Simulation summary

Compound  Symmetry  System  Theory  Remark  Result
Ba2Ag4Au3In  P-4m2  -  r2SCAN  -  number of electrons in occupied 5p states per Ba atom 6.0; barium 5p band centre (filled states only, Fermi level at zero) -13.81 eV; number of electrons in occupied 4d states per Ag atom 9.9; silver 4d band centre (filled states only, Fermi level at zero) -4.74 eV; number of electrons in occupied 5d states per Au atom 9.8; gold 5d band centre (filled states only, Fermi level at zero) -4.35 eV
orthorhombic Mg$_2$NiPdGa$_4$  Amm2  -  r2SCAN  -  interband contribution to ε$_2$ at 3 eV 18; interband contribution to ε$_2$ at 5 eV 6.1
rhombohedral ZnReF$_6$(11$\bar{2}$0) surface  R$\bar{3}$  film thickness 12.9 Å  GAM  -  surface electron affinity (EA) 5.03 eV
tetragonal SrRh$_2$SiAs  I4mm  -  r2SCAN  metallic, and in good metals electrons carry most of the heat  Wiedemann–Franz electronic thermal conductivity at room temperature 15 W/m·K; B/G ratio 1.44; longitudinal sound velocity 4.65 km/s; v$_t$ 2.79 km/s; average sound speed v$_{avg}$ 3.09 km/s; T$_D$ 348 K; minimal lattice thermal conductivity (k$_{min}$) 0.81 W/m·K